formula, symmetry, theory, remark, lowest direct band-to-band transition energy minus band gap in DD-r2SCANH [eV]
triclinic CuZn3InS5, #1, DD-r2SCANH with spin-orbit coupling, -, 0.00
cubic Tl3AsS4, #217, DD-r2SCANH with spin-orbit coupling, -, 0.01
hexagonal Sr3(BO3)P, #194, DD-r2SCANH with spin-orbit coupling, -, 0.17
rock-salt BaO, -, DD-r2SCANH with spin-orbit coupling, -, 0.00
rhombohedral Lu2Zr3S9, #166, DD-r2SCANH with spin-orbit coupling, -, 0.02
Tl2GeS4, P21/c, DD-r2SCANH with spin-orbit coupling, -, 0.00
orthorhombic Ba2In2O5, -, DD-r2SCANH with spin-orbit coupling, -, 0.00
trigonal AlSiCN, #156, DD-r2SCANH, -, 0.85
orthorhombic K3InP2, #72, DD-r2SCANH with spin-orbit coupling, -, 0.02
SrBi2Nb2O9, Cmc21, DD-r2SCANH with spin-orbit coupling, -, 0.01
trigonal RbErMgBr6, #149, DD-r2SCANH, 4f levels left out, 0.00